Simulation summary

[EAM (force field)] Ni6CuAl [P4/mmm]: conventional cell volume (Z = 1) = 92.34 Å³
[DFT-PBEsol] orthorhombic SrCO3 [Imm2, #44]: conventional cell volume (Z = 2) = 135.3 Å³